Mg4TiN4 in P-1, point defect Al_Mg, most favourable growth environment for this defect, position 2i, (x, y, z) = (0.25, 0.74, 0.5) by r²SCAN with HSE06 band edges => formation energy in the +1 charge state with the Fermi level at the valence band maximum -1.67 eV, formation energy in the 0 charge state with the Fermi level at the valence band maximum 1.07 eV
LiMo2O5(AsO4) in Pmmn by r²SCAN+SOC => r2SCAN gap with SOC 3.09 eV
MgFeTe3 in P2_1, nonmagnetic calculation by r²SCAN+rVV10 => crystal density 6.19 g/cm3, crystal binding energy relative to isolated atoms 3.22 eV atom⁻¹
LuO(IO3) in Pca2_1 by r²SCAN+rVV10 => lutetium 5d occupation number per atom 1.2, centre of gravity of the occupied Lu 5d states with respect to the top of the valence band -2.79 eV, lutetium 4f occupation number per atom 14, centre of gravity of the occupied Lu 4f states with respect to the top of the valence band -1.80 eV, iodine 5p occupation number per atom 2.2, centre of gravity of the occupied I 5p states with respect to the top of the valence band -5.99 eV
Ba2RuO5(OH) in Cm by r2SCAN => average volume per atom 14.3 A^3/atom
sphalerite-type CdTe by r²SCAN+rVV10 => crystal density 5.72 g/cm3, energy above the convex hull of competing phases -292 meV per atom, crystal binding energy relative to isolated atoms 2.42 eV atom⁻¹ [observed: density = 5.87 g/cm³ (cubic, 300 K), cohesive energy = 99 kcal/mol]
RbZnBP2O8 in P-1, hole transport by r²SCAN+SOC (remark: The holes are so heavy that they may hop rather than move in bands, which the calculation assumes) => absolute Seebeck coefficient S(T = 900 K) at doping level N = 1e+18 cm⁻³ 880 uV/K, absolute Seebeck coefficient S(T = 900 K) at doping level N = 1e+19 cm⁻³ 681 uV/K, absolute Seebeck coefficient S(T = 900 K) at doping level N = 1e+20 cm⁻³ 483 uV/K, absolute Seebeck coefficient S(T = 900 K) at doping level N = 1e+21 cm⁻³ 285 uV/K
Fr3CmSb2O6 in P-3m1 by r2SCAN => spacing between the uppermost valence band and the next one of like spin 0.29 eV
Sr4AlTaO8 in Cmmm by r2SCAN => C44 75.2 GPa, C55 84.5 GPa, C66 73.5 GPa
MnAl9Si2 in P-3m1 by r2SCAN => crystal density 3.23 g/cm3, energy above the convex hull of competing phases 120 meV per atom, crystal binding energy relative to isolated atoms 3.71 eV atom⁻¹, N(EF) 0.37 per eV per atom
Si0.8Ti0.2O2 on a 4H-SiC substrate by r²SCAN with hybrid band edges (remark: a learned potential made the glass; this method failed a lab check: barrier for electrons) => CBO (insulator − the semiconductor) 1.64 eV
Ti3Te5 in P-1 by HSE06 => calculated electronic band gap 0.00 eV
hexagonal delafossite YCuO2 by DD-r²SCANH => calculated electronic band gap 4.53 eV [observed: YCuO2 (phase not stated): optical gap = 3.5 eV]
UO2(SeO3) in P21/m, (10-1) surface, ending in Se (out of O2Se) over 2 O, 2 O (out of O2Se) and O, from the bulk band edges by r²SCAN+rVV10 => CBM depth below vacuum 4.88 eV
cubic Au(110) on a tetragonal Cu2ZnSiTe4(110) substrate, fit 3 by r²SCAN+rVV10 (remark: this method failed a lab check: work of separation) => work of separation W_sep 1.38 J m⁻²
G-Nd2Si2O7, (10-1)-oriented surface by r2SCAN => surface energy σ 0.94 J m⁻²